Q: What does DFT-r2SCAN give for Hg4Cd2STe5 in P3m1, trigonal (uniaxially strained by +0.5% along [1-100])?
A: The lattice constant a is 4.587 Å, the lattice constant c is 22.34 Å, the density is 6.949 g/cm³, the mean distance to the nearest neighbour is 2.768 Å, the shortest distance from S to its first shell of neighbours is 2.538 Å and the longest distance from S to its first shell of neighbours is 2.726 Å.

Q: What does DFT-r2SCAN give for Tl2ZrBr6 in C2/m?
A: The lattice constant a is 12.93 Å, the lattice constant b is 7.484 Å and the lattice constant c is 7.695 Å.

Task: estimate the DFT-r2SCAN result for SrCsH2F in P4/mmm, tetragonal (biaxial ε_∥ = +1%, (001) plane).
Answer: lattice constant a 4.895 Å, lattice constant c 4.754 Å, density 3.521 g/cm³, mean distance to the nearest neighbour 2.612 Å, shortest distance from F to its first shell of neighbours 2.377 Å and longest distance from F to its first shell of neighbours 2.377 Å

Task: estimate the DFT-r2SCAN result for Sc2CuO in R3m, rhombohedral (biaxial ε_∥ = -1.5%, (0001) plane).
Answer: lattice constant a 3.120 Å, lattice constant c 20.34 Å, density 4.926 g/cm³, mean distance to the nearest neighbour 2.356 Å, shortest distance from Sc to its first shell of neighbours 2.214 Å and longest distance from Sc to its first shell of neighbours 2.288 Å

Q: What does DFT-r2SCAN give for Mg4Co in I4/m?
A: The lattice constant a is 7.674 Å, the lattice constant c is 3.117 Å, the density is 2.825 g/cm³ and the mean distance to the nearest neighbour is 2.625 Å.

Q: What does DFT-HSE06 give for Al3In2AsP4 in R3m, rhombohedral (biaxial ε_∥ = -0.8%, (0001) plane)?
A: The lattice constant a is 3.981 Å, the lattice constant c is 49.60 Å, the density is 3.728 g/cm³, the mean distance to the nearest neighbour is 2.417 Å, the shortest distance from In to its first shell of neighbours is 2.494 Å and the longest distance from In to its first shell of neighbours is 2.554 Å.

Q: What does DFT-r2SCAN give for RbKMoCl4Br2 in C2 (-1.2% uniaxial strain along [001])?
A: The lattice constant a is 9.863 Å, the lattice constant b is 10.07 Å, the lattice constant c is 7.299 Å, the density is 3.275 g/cm³, the mean distance to the nearest neighbour is 2.664 Å and the shortest distance from Rb to its first shell of neighbours is 3.493 Å.

Task: estimate the DFT-r2SCAN result for La2PAs in P4/mmm, tetragonal.
Answer: lattice constant a 4.337 Å, lattice constant c 6.133 Å, density 5.524 g/cm³ and mean distance to the nearest neighbour 3.066 Å

Experimentally, AgInSe2 (I-42d) has a = 6.102, c = 11.69 Å (chalcopyrite, 298 K).
Task: estimate the optB86b-vdW result for chalcopyrite AgInSe2 in I-42d.
Answer: lattice constant a 6.149 Å and lattice constant c 11.909 Å

Q: What does r²SCAN+D3(BJ) give for NbSiSe in P4/nmm?
A: The lattice constant a is 3.421 Å, the lattice constant c is 9.335 Å, the density is 6.078 g/cm³, the mean distance to the nearest neighbour is 2.583 Å and the mean spacing of the layers is 9.335 Å.

Task: estimate the DFT-r2SCAN result for Mo2In2C in P63/mmc (+1% biaxial strain in the (0001) plane).
Answer: lattice constant a 3.187 Å, lattice constant c 19.21 Å, density 8.522 g/cm³, mean distance to the nearest neighbour 2.414 Å, shortest distance from In to its first shell of neighbours 2.819 Å and longest distance from In to its first shell of neighbours 3.187 Å

Task: estimate the DFT-r2SCAN result for Au4Y4SiGe3 in Cm, monoclinic (biaxial ε_∥ = -2.4%, (010) plane).
Answer: lattice constant a 16.41 Å, lattice constant b 4.477 Å, lattice constant c 7.415 Å, density 9.490 g/cm³, mean distance to the nearest neighbour 2.680 Å and shortest distance from Si to its first shell of neighbours 2.498 Å